Simulation summary

## E-phase NiSiTi
r2SCANh results
crystallographic density Dx: 5.81 g/cm3

## NaScV3O5 [P2/m]
r2SCAN+U results
crystallographic density Dx: 4.68 g/cm3
energy relative to competing phases: 27 meV per atom